* monoclinic Bi1 Lu1 O4 [C2/c]: r2SCAN + spin-orbit coupling spin splitting ΔE$_{VB}$ 0.00 meV, VB spin-splitting coefficient α 0.00 eV Å, spin-splitting energy ΔE (CB) 0.00 meV, k-linear conduction-band spin-splitting coefficient 0.00 eV Å
* alpha-quartz GeO2 [P3121], P on Ge's site next to a vacancy of O: r²SCAN metastable charge-state transition level (2+/+) referenced to the VBM 0.91 eV
* hexagonal La5 Pb3 Sb1 [P6$_{3}$/mcm]: r²SCAN real permittivity ε′ at 633 nm 8.5, imaginary part of the dielectric function at 633 nm 18
* tetragonal Ag2 Ga1 Mn1 Se4 [I$\bar{4}$], at 300 K: r2SCAN+rVV10 (remark: metallic, and in good metals electrons carry most of the heat; the lattice part leaves out scattering by electrons, so may be too high) lattice thermal conductivity 1.0 W m⁻¹ K⁻¹, lattice thermal conductivity without isotope scattering 1.0 W m⁻¹ K⁻¹, polycrystalline lattice thermal conductivity (100 nm grain size) 0.77 W m⁻¹ K⁻¹, lattice thermal diffusivity 0.64 mm²/s, ρc_v 1.61 MJ/(m³ K), heat-capacity-weighted relative anharmonic linewidth (% of phonon frequency) 4.4
* HfNb3O6 [R-3]: r2SCAN shifted to the HSE06 gap refractive index in the long-wavelength limit 2.65, clamped-ion dielectric permittivity ε(∞) 7.01, index of refraction n for 589 nm light 2.99, optical birefringence (λ → ∞) 0.022, birefringence (λ = 589 nm) 0.062, threshold energy for direct absorption of 1 per micrometer 2.23 eV
* orthorhombic Al9 Ca2 Pt3 [Cmcm]: r²SCAN average phonon frequency of the Ca atoms 207 cm^-1, average phonon frequency of the Pt atoms 112 cm^-1, average phonon frequency of the Al atoms 277 cm^-1
* NaCaInBr6 [P-31c]: r2SCAN+rVV10 energy separation ΔE to the next valence band 0.00 eV
* orthorhombic Hf1 N1 Zr1 [Pmn2$_{1}$]: GGA-PBEsol lowest optical phonon frequency at Γ (imaginary shown as negative) 51.01 cm^-1, EPC constant λ 0.408, mean free path of electrons at 300 K 5.828 nm
* monoclinic C$_{2}$H$_{3}$CuO$_{2}$ [P2$_{1}$/m]: r2SCAN+rVV10 convex hull distance ΔE$_{hull}$ 153 meV per atom, cohesive energy per atom 4.61 eV atom⁻¹, density 2.80 g/cm³
* orthorhombic B3 Mn8 Si2 [Pmmn]: r²SCAN maximum spin moment within an atomic sphere 3.16 μB
* trigonal Al1 Ge1 O3 [P$\bar{3}$1m]: GGA-PBEsol (remark: without LO-TO splitting) ω$_{max}$(Γ) 791 cm^-1
* Pb [Im-3m]: r²SCAN enthalpy of formation 0.04 eV atom⁻¹
* L12 HfIr$_{3}$ (110) on top of tetragonal MnIr (112): r2SCAN+rVV10 ideal work of separation 6.48 J m⁻², shortest nearest-neighbour distance across the interface 2.64 Å, work function difference (film minus the substrate) 0.51 eV
* Zr3TiO8 [P1]: r2SCANh, of the electrons alone, at long wavelengths refractive index anisotropy (Δn) 0.091, index of refraction (n) 2.206
* Ti4Rh5Ga [P4/mmm]: r²SCAN R at λ = 450 nm 49 %, R at λ = 550 nm 44 %, R at λ = 633 nm 41 %, R at λ = 650 nm 41 %
* HfNbS4 [C2/m]: r2SCAN+rVV10 hafnium electric field gradient (V$_{zz}$) -8.91 ×10²¹ V/m², Hf quadrupolar asymmetry parameter η$_{Q}$ 0.43, abs(C$_{Q}$) for Hf 726 MHz, Hf NQR frequency ν$_{NQR}$ (highest line) 153 MHz, niobium electric field gradient (V$_{zz}$) -5.16 ×10²¹ V/m², Nb quadrupolar asymmetry parameter η$_{Q}$ 0.46